Computed values

Within r2SCAN with hybrid band edges, amorphous Mg2Pr2O5 on GaN (remark: a learned potential made the glass; 4f levels left out) is found to have a valence-edge offset (barrier for holes) of 0.794 eV.
triclinic C$_{12}$H$_{24}$As$_2$Te$_2$ [P$\bar{1}$] was studied in PET-OMAD-S+D3(BJ) (machine-learned potential), where its formation energy equals -0.01 eV per atom.
In3AsS3 [Cm] was studied in r2SCAN, where its CBM effective mass equals 0.14 m0.
Conduction electrons in triclinic Bi2 Br7 Cs1 [P$\bar{1}$] was studied in HSE06 + SOC, where its S at carrier concentration 1e+18 cm⁻³ and T = 900 K equals -719 μV/K, its S at carrier concentration 1e+19 cm⁻³ and T = 900 K equals -521 μV/K, its S at carrier concentration 1e+20 cm⁻³ and T = 900 K equals -321 μV/K and its S at carrier concentration 1e+21 cm⁻³ and T = 900 K equals -107 μV/K.
Within r2SCAN, LiAg3Np2S6 [C2/m] is found to have an Ag 4d PDOS per atom integrated over occupied states of 9.8, a centroid of the occupied Ag 4d PDOS (E$_{VBM}$ = 0) of -3.29 eV, a Np 6d PDOS per atom integrated over occupied states of 2.3, a Np 5f PDOS per atom integrated over occupied states of 4.0, a centroid of the occupied Np 5f PDOS (E$_{VBM}$ = 0) of -1.11 eV and a S 3p PDOS per atom integrated over occupied states of 4.7.
orthorhombic Ca1 S3 Sr2 [Immm] (300 K) was studied in r2SCAN+rVV10, where its lattice thermal conductivity along the a axis within a single 100 nm grain equals 6.1 W/m·K, its intragranular κ$_{lat}$ along the b axis (grain size 100 nm) equals 5.5 W/m·K and its single-grain lattice thermal conductivity κ$_l$ (c axis, 100 nm grain) equals 3.9 W/m·K.
monoclinic O6 U1 W1 [P2$_1$] was studied in r2SCAN+U, where its calculated density equals 6.79 g cm⁻³ and its E$_{compound}$ − E$_{competing}$ phases equals 28 meV/atom.
Within r2SCAN+rVV10 with HSE06 band edges, zinc-blende AlSb(110) grown on rhombohedral Ga$_7$Te$_{10}$(01$\bar{1}$2) is found to have a VBO (AlSb − Ga$_7$Te$_{10}$) of 0.303 eV and a CBO (AlSb − Ga$_7$Te$_{10}$) of 0.369 eV.
triclinic CaGe$_2$O$_5$ (300 K) was studied in r2SCAN, where its κ$_L$ along a equals 7.0 W/m·K, its b-axis lattice thermal conductivity equals 7.2 W/m·K and its κ$_{lat}$ (c axis) equals 7.5 W/m·K.
monoclinic Ba2 In2 Sn7 [C2/m] was studied in r2SCAN, where its bare Drude plasma energy equals 2.68 eV, its lowest unscreened intraband plasma energy over electric-field directions equals 2.30 eV, its lowest volume plasmon energy E$_p$ equals 11.22 eV, its plasmonic FOM (−Re ε/Im ε) at 633 nm equals 0.10, its fraction of incident sunlight absorbed by an opaque specimen equals 39 % and its VLT (10 nm film) equals 20 %.
The (100) face of elpasolite Rb$_2$KFeF$_6$ (a half-occupied layer of Rb termination above F, from the bulk band edges) was studied in HSE06, where its surface ionisation energy equals 6.69 eV.
Within r2SCAN, orthorhombic Ag2 Au2 Ca5 [Cmce] is found to have a Ca 3d partial density of states at the Fermi level per eV per Ca atom of 0.46, an Ag 4d partial density of states at the Fermi level per eV per Ag atom of 0.019 and an Au 5d partial density of states at the Fermi level per eV per Au atom of 0.037.